Formula	Symmetry	System	Theory	Remark	Result
Nb₂TaTe₂Se₄	#156	-	r2SCAN+rVV10	-	hull distance 61 meV per atom; cohesive energy (E_coh) 4.97 eV atom⁻¹; density of states at the Fermi level 0.43 per eV per atom; bare Sommerfeld coefficient 9.09 mJ/(mol K²); calculated density 6.96 g/cm3; DFT+SOC formation energy -0.778 eV atom⁻¹
SnAg₂BaAs	#107	-	r2SCAN+rVV10	-	hull distance 44 meV per atom; cohesive energy (E_coh) 3.55 eV atom⁻¹; density of states at the Fermi level 0.25 per eV per atom; bare Sommerfeld coefficient 2.95 mJ/(mol K²); calculated density 7.33 g/cm3; DFT+SOC formation energy -0.533 eV atom⁻¹
Ca3SnTe4	P4/mmm	-	r2SCAN+rVV10	-	constant-volume heat capacity (Cv, 50 K) 96.8 J/(mol K); constant-volume heat capacity (Cv, 100 K) 158.4 J/(mol K); constant-volume heat capacity (Cv, 200 K) 187.2 J/(mol K); constant-volume heat capacity (Cv, 298 K) 193.6 J/(mol K); constant-volume heat capacity (Cv, 600 K) 198.4 J/(mol K); constant-volume heat capacity (Cv, 1000 K) 199.2 J/(mol K)
amorphous Hf₂₆.₃Al₅.₁Zr₂.₇O₆₅.₈	-	-	r2SCAN+rVV10	a learned potential made the glass	vibrational entropy S_vib at 300 K 2.32 k_B per atom; ZPE 70.5 meV per atom
Mn₂Ta₄N	#227	-	DFT (r2SCAN)	-	hull distance 15 meV per atom; cohesive energy (E_coh) 6.66 eV atom⁻¹; density of states at the Fermi level 0.57 per eV per atom; bare Sommerfeld coefficient 9.45 mJ/(mol K²); calculated density 14.16 g/cm3; DFT+SOC formation energy -0.511 eV atom⁻¹
orthorhombic Ca₂Si	-	-	r2SCAN, quasi-harmonic to first order, at constant pressure, with the electrons' part, if any	-	CP (r²SCAN, T = 300 K) 71.4 J/(mol K)
IrRu₄La₂B₄	#69	-	DFT (r2SCAN)	-	hull distance 17 meV per atom; cohesive energy (E_coh) 6.49 eV atom⁻¹; density of states at the Fermi level 0.59 per eV per atom; bare Sommerfeld coefficient 15.2 mJ/(mol K²); calculated density 9.64 g/cm3; DFT+SOC formation energy -0.583 eV atom⁻¹
CdEu₃O	#221	-	r2SCAN+rVV10	-	hull distance 0.0 meV per atom; cohesive energy (E_coh) 3.68 eV atom⁻¹; density of states at the Fermi level 1.25 per eV per atom; bare Sommerfeld coefficient 14.70 mJ/(mol K²); calculated density 7.75 g/cm3
TaRh	Pmma	-	PBEsol+DMFT	-	Sommerfeld parameter γ 4.206 mJ/(mol K²)
Cu₂Ni₂Sc₃	#12	-	DFT (r2SCAN)	-	hull distance 106 meV per atom; cohesive energy (E_coh) 4.43 eV atom⁻¹; density of states at the Fermi level 0.58 per eV per atom; bare Sommerfeld coefficient 9.52 mJ/(mol K²); calculated density 5.67 g/cm3
Ir₃RuW₄	#42	-	PBEsol+DMFT	-	Sommerfeld parameter γ 14.624 mJ/(mol K²)
Ti3InN	Pm-3m	-	DFT (r2SCAN)	-	Cp at 300 K 111.0 J/(mol K); specific heat (300 K) 0.407 kJ/(kg K); electronic heat capacity 2.5 J/(mol K)
amorphous Ta55Hf45 oxide	-	-	r2SCAN+rVV10	a learned potential made the glass	vibrational entropy S_vib at 300 K 2.47 k_B per atom; ZPE 70.1 meV per atom
orthorhombic LaTiO3	Pnma	-	PBEsol+DMFT	-	Sommerfeld parameter γ 12.870 mJ/(mol K²)
Zr4HfTaMo2C8	C2/m	-	PBEsol+DMFT	-	Sommerfeld parameter γ 13.28 mJ/(mol K²)
ZnBaAs	#12	-	r2SCAN+rVV10	-	hull distance 107 meV per atom; cohesive energy (E_coh) 3.21 eV atom⁻¹; density of states at the Fermi level 0.06 per eV per atom; bare Sommerfeld coefficient 0.42 mJ/(mol K²); calculated density 5.32 g/cm3
Fe₂B₇	#55	-	PBEsol+DMFT at 600 K with a fixed double counting	-	percentage of magnetic-ion-derived states at the poorer edge of the DMFT gap Eg, reported as 0 if Eg is zero or set by a wide band 0.00 %; electronic heat capacity coefficient by DMFT 18.72 mJ/(mol K²)
Fe2CuAl3	P4/mmm	-1.5% uniaxial strain along [110]	PBEsol+DMFT	-	Sommerfeld parameter γ 18.180 mJ/(mol K²)
PtCa₃Sr	#65	-	DFT (r2SCAN)	-	hull distance 33 meV per atom; cohesive energy (E_coh) 3.23 eV atom⁻¹; density of states at the Fermi level 0.68 per eV per atom; bare Sommerfeld coefficient 8.05 mJ/(mol K²); calculated density 3.79 g/cm3; DFT+SOC formation energy -0.465 eV atom⁻¹
Bi₄NiPa₂	#115	-	r2SCAN+rVV10	-	hull distance 0.0 meV per atom; cohesive energy (E_coh) 4.46 eV atom⁻¹; density of states at the Fermi level 0.95 per eV per atom; bare Sommerfeld coefficient 15.61 mJ/(mol K²); calculated density 12.23 g/cm3; DFT+SOC formation energy -0.340 eV atom⁻¹
Mo₂BaH₈	#8	-	DFT (r2SCAN)	-	hull distance 21 meV per atom; cohesive energy (E_coh) 3.06 eV atom⁻¹; density of states at the Fermi level 0.019 per eV per atom; bare Sommerfeld coefficient 0.6 mJ/(mol K²); calculated density 5.03 g/cm3
BeNi₁₁Ge₄	#141	element: Be	a learned potential, harmonic, on a structure that the potential relaxed and DFT didn't	-	edge ratio ν_high/ν_low of the lowest-lying vibrational band gap predicted by an ML potential (1 for a gapless spectrum) 1.08; EZP (ML potential) 38.0 meV per atom; vibrational entropy at 298 K by a learned potential 450 J/(mol K); MLIP-predicted mean beryllium phonon frequency 357 cm⁻¹; MLIP-predicted per-axis RMS thermal displacement of Be atoms at 298 K 0.096 angstrom
In₄AuNi₂	#166	-	DFT (r2SCAN)	-	hull distance 88 meV per atom; cohesive energy (E_coh) 3.36 eV atom⁻¹; density of states at the Fermi level 0.44 per eV per atom; bare Sommerfeld coefficient 7.35 mJ/(mol K²); calculated density 9.32 g/cm3; DFT+SOC formation energy -0.179 eV atom⁻¹
RhCr₂N	#160	-	DFT (r2SCAN)	-	hull distance 112 meV per atom; cohesive energy (E_coh) 4.69 eV atom⁻¹; density of states at the Fermi level 0.56 per eV per atom; bare Sommerfeld coefficient 5.28 mJ/(mol K²); calculated density 8.23 g/cm3
InMgGd	#189	-	DFT (r2SCAN)	-	hull distance 0.0 meV per atom; cohesive energy (E_coh) 3.20 eV atom⁻¹; density of states at the Fermi level 0.15 per eV per atom; bare Sommerfeld coefficient 1.02 mJ/(mol K²); calculated density 6.32 g/cm3
Al₅Co₄Si	#12	-	DFT (r2SCAN)	-	hull distance 99 meV per atom; cohesive energy (E_coh) 4.54 eV atom⁻¹; density of states at the Fermi level 0.54 per eV per atom; bare Sommerfeld coefficient 12.7 mJ/(mol K²); calculated density 5.09 g/cm3
TlSm	#221	-	DFT (r2SCAN)	-	phonon entropy Sph(50 K) 26.8 J/(mol K); phonon entropy Sph(100 K) 54.8 J/(mol K); phonon entropy Sph(200 K) 87.4 J/(mol K); phonon entropy Sph(298 K) 107.0 J/(mol K); phonon entropy Sph(600 K) 141.6 J/(mol K); phonon entropy Sph(1000 K) 167.0 J/(mol K)
Co₄As₃P	#6	-	DFT (r2SCAN)	-	hull distance 69 meV per atom; cohesive energy (E_coh) 4.12 eV atom⁻¹; density of states at the Fermi level 0.33 per eV per atom; bare Sommerfeld coefficient 6.24 mJ/(mol K²); calculated density 8.01 g/cm3
SnTiCu₂Na₄O₈	#2	-	a learned potential, harmonic, at constant volume, without any electrons' part, on a structure that the potential relaxed and DFT didn't	-	harmonic heat capacity at 298 K by a learned potential 320 J/(mol K)
Mg2PdSi	P63/mmc	-	DFT (r2SCAN)	-	hull distance 39 meV per atom; cohesive energy (E_coh) 3.49 eV atom⁻¹; density of states at the Fermi level 0.29 per eV per atom; bare Sommerfeld coefficient 2.72 mJ/(mol K²); calculated density 4.44 g/cm3
SnCd₂GeAs₄	#82	-	r2SCAN+rVV10	-	constant-volume heat capacity (Cv, 50 K) 73.6 J/(mol K); constant-volume heat capacity (Cv, 100 K) 133.6 J/(mol K); constant-volume heat capacity (Cv, 200 K) 177.6 J/(mol K); constant-volume heat capacity (Cv, 298 K) 188.8 J/(mol K); constant-volume heat capacity (Cv, 600 K) 196.8 J/(mol K); constant-volume heat capacity (Cv, 1000 K) 198.4 J/(mol K)
NbHfSc₂O	#123	-	DFT (r2SCAN)	-	hull distance 121 meV per atom; cohesive energy (E_coh) 5.90 eV atom⁻¹; density of states at the Fermi level 0.62 per eV per atom; bare Sommerfeld coefficient 7.30 mJ/(mol K²); calculated density 7.26 g/cm3; DFT+SOC formation energy -1.165 eV atom⁻¹